[HSE06 with spin–orbit coupling] YCu₂ScTe₄ (space group #10): intrinsic electrical conductivity in the most conductive direction divided by the relaxation time at 300 K = 0.00011 ×10¹⁸ per Ω m s, intrinsic electrical conductivity in the most conductive direction divided by the relaxation time at 600 K = 0.034 ×10¹⁸ per Ω m s, intrinsic electrical conductivity in the most conductive direction divided by the relaxation time at 900 K = 0.29 ×10¹⁸ per Ω m s, σ/τ (no doping, second principal direction, T = 300 K) = 4.7e-05 ×10¹⁸ per Ω m s, σ/τ (no doping, second principal direction, T = 600 K) = 0.017 ×10¹⁸ per Ω m s, σ/τ (no doping, second principal direction, T = 900 K) = 0.17 ×10¹⁸ per Ω m s
[r2SCAN+U] MnSiO3 (space group P21/c): orientation-averaged linear expansion coefficient α(300 K) = 9.0 ×10⁻⁶ K⁻¹, average linear thermal expansion coefficient between 300 and 1000 K = 10.1 ×10⁻⁶ K⁻¹, full-QHA average linear expansion coefficient α at 300 K = 9.4 ×10⁻⁶ K⁻¹, Gruneisen constant at 300 K = 0.74, (∂P/∂T)_V at 300 K = 1.8 MPa/K, zero-point lattice expansion ΔV/V = 0.68 % of volume
[DFT (r2SCAN)] zinc-blende ScN (space group F-43m): magnetic moment per atom = 0.00 Bohr magnetons per atom
[DFT (r2SCAN)] Sr2ZrNbO6 (space group P4/mmm): Zr 4d orbital occupancy per atom = 1.9, mean energy of the filled zirconium 4d states measured from the Fermi level = -6.57 eV, Nb 4d orbital occupancy per atom = 2.9, mean energy of the filled niobium 4d states measured from the Fermi level = -5.66 eV, O 2p orbital occupancy per atom = 5.1, mean energy of the filled oxygen 2p states measured from the Fermi level = -5.71 eV
[DFT (r2SCAN)] Mg₈Sn₃Ge (space group #221): mean Bader charge on magnesium atoms = 1.53 e, mean Bader charge on tin atoms = -3.05 e, mean Bader charge on germanium atoms = -3.05 e
[DFT (r2SCAN)] BaAl4O7 (space group Pmn21), at 300 K: median free path of the heat carriers = 3.0 nm, median heat-carrier speed = 2.1 km/s, median lifetime of the phonons responsible for heat conduction = 1.6 ps
[DFT (r2SCAN)] Hf6Pd7Al16 (space group Fm-3m): imaginary part of the interband dielectric function at 3 eV = 16, imaginary part of the interband dielectric function at 5 eV = 9.2
[DFT (r2SCAN)] Sc4Nb2Ga3C3 (space group C2/c): Bader volume averaged over Sc sites = 10.8 Å³, Bader volume averaged over Nb sites = 14.2 Å³, Bader volume averaged over Ga sites = 25.2 Å³, Bader volume averaged over C sites = 14.9 Å³
[DFT (r2SCAN)] Sr₂CaPd₇Pt₂ (space group #166): DOS at the Fermi level = 0.81 per eV per atom
[hybrid DFT (HSE06)] InTiMoO₆ (space group #102): highest Mo on-site moment magnitude within atom-centered spheres = 0.53 Bohr magnetons
[DD-RSH-CAM] wolframite-type zinc tungsten oxide, Znᵢ (remark: further charges may be stable): (2+/1+) charge transition level above the VBM = 4.23 eV, (2+/1+) charge transition level below the CBM = 1.25 eV
[r2SCAN with HSE06 band edges] Na6MgS4 (space group P63mc), interstitial Mg, in the growth that favours it most (remark: further charges may be stable): formation energy (EF = Eg/2) = -0.73 eV
[r2SCAN+U] nickel(II) aluminate (NiAl₂O₄) (space group #8): electron DOS effective mass = 8.4 mₑ, effective conduction band density of states (300 K) = 6.2e+20 cm^-3, CB1–CB2 separation within the CBM spin channel = 0.07 eV, hole density-of-states effective mass = 15 mₑ, VB effective density of states at 300 K = 1.5e+21 cm^-3, valence-band separation Ev1 − Ev2 within the VBM spin channel = 0.20 eV
[DFT (r2SCAN)] Na2Cu2Si4O11 (space group P-1): C45 = -5.5 GPa, C46 = -14.7 GPa, C56 = 17.9 GPa
[r2SCAN+rVV10] Mn₂TaSe₆ (space group #12): mean Bader charge on manganese atoms = 1.16 e, mean Bader charge on tantalum atoms = 1.87 e, mean Bader charge on selenium atoms = -0.70 e
[r2SCAN shifted to the HSE06 gap] CsLiCdO2 (space group C2/m): 589 nm refractive index for polarization 16° off the c-axis = 1.92, refractive index n along [010] at λ = 589 nm = 2.01, refractive index at 589 nm in a direction 27° from the a axis = 2.02
[DFT (r2SCAN)] A15 Ta₃Au: formation enthalpy = -0.06 eV per atom
[DFT (r2SCAN)] Sr₂AgGa₃Ge₄ (space group #115): reflectance at 450 nm = 55 %, reflectance at 550 nm = 52 %, reflectance at 633 nm = 53 %, reflectance at 650 nm = 53 %
[DFT (r2SCAN)] Sn₂Ge₃C (space group #44): lowest optical phonon frequency at Γ (imaginary shown as negative) = 49.75 cm-1
[hybrid DFT (HSE06)] In₄Ga₂P₅As (space group #156), +1.5% uniaxial strain along [1-100]: theoretical direct gap Eg,dir = 0.834 eV, strain energy Es = 1.753 meV per atom, uniaxial stress (tension positive) = 1.587 GPa
[DFT (r2SCAN)] Sc₂Cu₄Zn₃ (space group #12): bandwidth of hyperbolic dispersion = 0.00 eV, mean interband ε″ (800–2500 nm) = 41
[DFT (r2SCAN)] K₃Mg₂CdH₉ (space group #164): electron effective mass = 0.33 mₑ
[hybrid DFT (HSE06)] TlInF₂ (space group #99): theoretical bandgap energy = 0.81 eV
[PET-OMat-S (machine-learned potential)] La₄Zr₃TiBi₂Sb₂ (space group #5): formation enthalpy = -0.66 eV per atom